{"formula": "ordered AlIn0.5Ga0.5O3", "sg": "R3, no. 146", "case": "+1.6% [11-20] uniaxial strain", "xc": "DFT (PBE)", "remark": "doubtful", "hole mass (harmonic mean over directions) [m_e]": 1.743}
{"formula": "xenotime YPO4", "sg": "I41/amd, no. 141", "xc": "DFT (PBE)", "hole mass (harmonic mean over directions) [m_e]": 2.990}
{"formula": "WK2O4", "sg": "C2/m, no. 12", "case": "+1.6% (001) biaxial strain, out-of-plane dimension fixed", "xc": "DFT (PBEsol)", "hole mass (harmonic mean over directions) [m_e]": 3.286, "energy relative to the unstrained cell [meV/atom]": 1.926, "mean in-plane stress, positive in tension [GPa]": 1.015}
{"formula": "akimotoite (MgSiO3)", "sg": "R-3", "case": "at 12 GPa", "xc": "BLYP", "remark": "doubtful", "hole mass (harmonic mean over directions) [m_e]": 2.391}
{"formula": "wurtzite CdSe", "sg": "P63mc, no. 186", "measured": "hole mass 0.6 m_e", "xc": "DFT (r2SCAN)", "hole mass (harmonic mean over directions) [m_e]": 0.271}
{"formula": "rhombohedral GeTe", "case": "-1% (0001) biaxial strain", "measured": "GeTe (R3m): hole mass 0.3 m_e (2e+20 carriers per cm³, density-of-states)", "xc": "DFT (r2SCAN)", "hole mass (harmonic mean over directions) [m_e]": 0.186, "energy relative to the unstrained cell [meV/atom]": 1.665, "mean in-plane stress, positive in tension [GPa]": -0.934}
{"formula": "ordered CdS0.5Se0.5", "sg": "P63mc, no. 186", "xc": "DFT (PBEsol)", "hole mass (harmonic mean over directions) [m_e]": 0.212}
{"formula": "zinc-blende InP", "sg": "F-43m, no. 216", "case": "-1.2% [111] uniaxial strain", "measured": "unstrained InP (F-43m): hole mass 0.56 m_e (300 K)", "xc": "DFT (PBE)", "hole mass (harmonic mean over directions) [m_e]": 0.101, "energy relative to the unstrained cell [meV/atom]": 1.221, "uniaxial stress, positive in tension [GPa]": -1.215}
{"formula": "ScCuCl4", "sg": "P2/m, no. 10", "xc": "DFT-LDA", "remark": "doubtful", "hole mass (harmonic mean over directions) [m_e]": 2.021}
{"formula": "Bi2OSI2", "sg": "P-4m2, no. 115", "xc": "r2SCAN+D4", "remark": "doubtful", "hole mass (harmonic mean over directions) [m_e]": 0.931}
{"formula": "BiSbSe2Te", "sg": "R3m, no. 160", "xc": "PBE+D3(BJ)", "hole mass (harmonic mean over directions) [m_e]": 0.126, "shear modulus (Hill average) [GPa]": 24.44, "Young's modulus (Hill average) [GPa]": 60.79, "elastic constant C11 [GPa]": 83.56, "elastic constant C12 [GPa]": 24.02}
{"formula": "cubic BAs", "sg": "F-43m", "case": "+3% biaxial strain in the (001) plane, other dimensions held", "xc": "PBE+D4", "hole mass (harmonic mean over directions) [m_e]": 0.221, "energy relative to the unstrained cell [meV/atom]": 24.43, "mean in-plane stress, positive in tension [GPa]": 8.982}